Computed values

## La2Ni4CuP3 (space group P-4m2)
r²SCAN results
mean energy of the filled copper 3d states measured from the Fermi level: -3.18 eV
P 3p PDOS per atom integrated over occupied states: 3.8
mean energy of the filled phosphorus 3p states measured from the Fermi level: -4.20 eV

## La4PS3 (space group I4/mmm)
r2SCAN+rVV10 results
mean energy of the filled sulfur 3p states measured from the Fermi level: -4.55 eV

## NpAsS (space group P21/m)
r²SCAN results
mean energy of the filled arsenic 4p states measured from the Fermi level: -3.28 eV
S 3p PDOS per atom integrated over occupied states: 4.5
mean energy of the filled sulfur 3p states measured from the Fermi level: -3.71 eV

## Hf4GeSiC2 (space group P-6m2)
r²SCAN results
mean energy of the filled silicon 3p states measured from the Fermi level: -3.00 eV
C 2p PDOS per atom integrated over occupied states: 3.3
mean energy of the filled carbon 2p states measured from the Fermi level: -3.68 eV

## In2Bi3 (space group P1)
r2SCAN+rVV10 results
mean energy of the filled bismuth 6p states measured from the Fermi level: -2.63 eV

## TlCuZrTe2S (space group Cmcm)
r2SCAN+rVV10 results
mean energy of the filled sulfur 3p states measured from the Fermi level: -4.10 eV

## LaMn2C2 (space group I4/mmm)
r²SCAN results
mean energy of the filled carbon 2p states measured from the Fermi level: -4.00 eV

## KRhHfS3 (space group P21/m)
r²SCAN results
mean energy of the filled sulfur 3p states measured from the Fermi level: -3.83 eV

## AgCuPSe4 (space group I-4)
r2SCAN+rVV10 results
mean energy of the filled selenium 4p states measured from the Fermi level: -2.97 eV

## La6SiTe5 (space group C2/m)
r2SCAN+rVV10 results
mean energy of the filled tellurium 5s states measured from the Fermi level: -12.07 eV
Te 5p PDOS per atom integrated over occupied states: 4.4
mean energy of the filled tellurium 5p states measured from the Fermi level: -3.80 eV

## EuBi2 (space group I41/amd)
r2SCAN+rVV10 results
mean energy of the filled bismuth 6p states measured from the Fermi level: -2.57 eV

## La6As5 (space group C2/m)
r2SCAN+rVV10 results
mean energy of the filled arsenic 4p states measured from the Fermi level: -2.43 eV

## Y8CP3Se3 (space group R-3m)
r²SCAN results
mean energy of the filled selenium 4p states measured from the Fermi level: -4.65 eV

## In2Mo15Se19 (space group R-3c)
r²SCAN results
mean energy of the filled selenium 4p states measured from the Fermi level: -3.17 eV

## Hf3ZrC2Sb2 (space group P3m1)
r²SCAN results
mean energy of the filled antimony 5s states measured from the Fermi level: -9.99 eV
Sb 5p PDOS per atom integrated over occupied states: 3.5
mean energy of the filled antimony 5p states measured from the Fermi level: -3.51 eV

## Y2GeTe (space group R-3m)
r2SCAN+rVV10 results
mean energy of the filled tellurium 5s states measured from the Fermi level: -11.76 eV
Te 5p PDOS per atom integrated over occupied states: 4.6
mean energy of the filled tellurium 5p states measured from the Fermi level: -3.40 eV